Computed values

* amorphous Hf2P2O9 on GaSb: DFT (r2SCAN) (remark: a learned potential made the glass; this method failed its lab check) insulator density 4.495 g/cm3, high-frequency dielectric constant of the insulator 2.609
* amorphous Al0.6Be0.4O1.3 on GaN: DFT (r2SCAN) (remark: a learned potential made the glass) insulator density 2.64 g/cm3, high-frequency dielectric constant of the insulator 2.58
* amorphous Sr2Y2O5 on 4H-SiC: DFT (r2SCAN) (remark: a learned potential made the glass) insulator density 4.57 g/cm3, high-frequency dielectric constant of the insulator 3.48
* amorphous Ta0.7La0.3O2.2 on GaN: DFT (r2SCAN) (remark: a learned potential made the glass) insulator density 7.265 g/cm3, high-frequency dielectric constant of the insulator 4.108
* amorphous Hf0.9Sr0.1O1.9 on 1L-MoS2: DFT (r2SCAN) (remark: a learned potential made the glass; this method failed its lab check) insulator density 8.561 g/cm3, high-frequency dielectric constant of the insulator 3.993
* amorphous SiO2 on 4H-SiC: DFT (r2SCAN) (remark: a learned potential made the glass) insulator density 2.308 g/cm3, high-frequency dielectric constant of the insulator 2.179
* amorphous Hf0.9Mg0.1O1.9 on 4H-SiC: DFT (r2SCAN) (remark: a learned potential made the glass) insulator density 8.67 g/cm3, high-frequency dielectric constant of the insulator 4.08
* amorphous LaTaO4 on Si: DFT (r2SCAN) (remark: a learned potential made the glass; this method failed its lab check) insulator density 6.990 g/cm3, high-frequency dielectric constant of the insulator 4.053
* amorphous Y0.7Ga0.3O1.5 on GaN: DFT (r2SCAN) (remark: a learned potential made the glass) insulator density 4.921 g/cm3, high-frequency dielectric constant of the insulator 3.630
* amorphous Ti0.6Y0.4O1.8 on monolayer WS2: DFT (r2SCAN) (remark: a learned potential made the glass; this method failed its lab check) insulator density 4.267 g/cm3, high-frequency dielectric constant of the insulator 4.415
* amorphous Al0.5Ti0.5O1.27N0.32 on GaN: DFT (r2SCAN) (remark: a learned potential made the glass) insulator density 3.287 g/cm3, high-frequency dielectric constant of the insulator 4.263
* amorphous La0.5Ti0.5O1.07N0.46 on 4H-SiC: DFT (r2SCAN) (remark: a learned potential made the glass) insulator density 5.06 g/cm3, high-frequency dielectric constant of the insulator 5.13